| crystal | symmetry | method | result |
|---|---|---|---|
| CaMg2Pt2 | I4/mmm, tetragonal | MACE-MPA-0 (machine-learned potential) | unit cell volume 208.6 Å³; number of formula units Z 2 |
| La3Rh9SiB5 | P-62m | r²SCAN | unit cell volume (18 atoms) 255.4 Å³ |
| Ruddlesden–Popper Sr3V2O7 | I4/mmm, tetragonal | HSE06 | unit cell volume (Z = 2) 299.5 Å³ |
| Ti4Mo | I4/m, tetragonal | PBEsol | unit cell volume (Z = 2) 161.6 Å³ |
| BaPbHgO2I2 | Cm, monoclinic | r²SCAN | unit cell volume (14 atoms) 394.2 Å³; volume per atom 28.16 Å³ |
| Pd3Te | I-4, tetragonal | r²SCAN+rVV10 | unit cell volume 549.8 Å³; number of formula units Z 8; volume per atom 17.18 Å³ |
| RhPtAl2 | Cmmm, orthorhombic | r²SCAN | unit cell volume 110.5 Å³; number of formula units Z 2 |
| PbHf5C3Ge3 | P3m1 | r²SCAN | unit cell volume (12 atoms) 241.9 Å³ |
| Si7BC7N | R3m, rhombohedral | r²SCAN | unit cell volume (hexagonal axes, Z = 3) 476.2 Å³ |
| GePb5C5Sn | Cm, monoclinic | PET-OMAD-S (machine-learned potential) | unit cell volume (24 atoms) 473.3 Å³ |
| Pb6SSe2Te3 | C2/m | GFN1-xTB (tight binding) | unit cell volume 656.7 Å³; number of atoms in the cell 24 |
| anatase hafnium dioxide | I4_1/amd, tetragonal | MACE-MPA-0 (machine-learned potential) | unit cell volume 171.0 Å³; number of atoms in the cell 12; volume per atom 14.25 Å³ |
| lead scandium tantalum oxide | P4/mmm, tetragonal | MACE-MPA-0 (machine-learned potential) | unit cell volume 138.5 Å³; number of formula units Z 1 |
| Sr7YbCu16Si8Se32 | C2, monoclinic | r²SCAN | unit cell volume 3000 Å³; number of formula units Z 2; volume per atom 23.44 Å³ |
| Ba8Cu3Au3Zn2 | Fmm2, orthorhombic | r²SCAN | unit cell volume 2175 Å³; number of formula units Z 4; volume per atom 33.98 Å³ |
| In4AlGaN6 | Cm, monoclinic | PBE | unit cell volume 342.4 Å³; number of atoms in the cell 24 |